Calculated properties

At the r2SCAN level, a dilute In solute in Ta3B2 in P4/mbm shows an enthalpy of dissolution per In atom of 2.30 eV, a solution energy of In at the solubility limit of 2.30 eV and an In solute misfit volume ΔV of 2.1 Å^3.